Cu2 Ge1 Ta1 (P4/mmm, tetragonal) by DFT (r2SCAN) => field gradient Vzz (Cu) -3.78 ×10²¹ V/m², field gradient's asymmetry (Cu) 0.51, quadrupole coupling size (Cu) 20.1 MHz, highest NQR line (Cu) 10.5 MHz, field gradient Vzz (Ta) -11.5 ×10²¹ V/m², field gradient's asymmetry (Ta) 0.00